{"formula": "Cs3RbAu6S5", "sg": "P31m", "xc": "r2SCAN+rVV10", "energy above the ground-state hull [meV atom⁻¹]": 8, "cohesion energy [eV atom⁻¹]": 3.49, "mass per unit volume [g/cm^3]": 6.53, "formation energy E_f calculated with spin–orbit coupling (SOC) [eV atom⁻¹]": -0.714}
{"formula": "Cr2RuPt", "sg": "Pmmm", "xc": "OFR2", "D(E) averaged from about 0.4 eV below to about 0.4 eV above E_F [states/eV per atom]": 1.096}